Computed values

* TlSr2CoO5 (Cmc21): hybrid DFT (HSE06) magnitude of the largest Co magnetic moment within atomic spheres 2.83 μ_B, magnitude of the largest O magnetic moment within atomic spheres 0.33 μ_B
* NiTeF6 (R-3, #148): hybrid DFT (HSE06) magnitude of the largest Ni magnetic moment within atomic spheres 1.76 μ_B
* SrAgF5 (C2/c): hybrid DFT (HSE06) magnitude of the largest Ag magnetic moment within atomic spheres 0.98 μ_B, magnitude of the largest F magnetic moment within atomic spheres 0.16 μ_B
* PbMgCo2F8 (P2/m): hybrid DFT (HSE06) magnitude of the largest Co magnetic moment within atomic spheres 2.65 μ_B
* LiCr(CO3)(SO4) (P21): hybrid DFT (HSE06) magnitude of the largest Cr magnetic moment within atomic spheres 2.47 μ_B
* orthorhombic Ni3(AsO4)2: hybrid DFT (HSE06) magnitude of the largest Ni magnetic moment within atomic spheres 1.73 μ_B
* VO2 (C2/c, #15): hybrid DFT (HSE06) magnitude of the largest V magnetic moment within atomic spheres 0.78 μ_B
* Cs3CrBr6 (P21/c): hybrid DFT (HSE06) magnitude of the largest Cr magnetic moment within atomic spheres 2.93 μ_B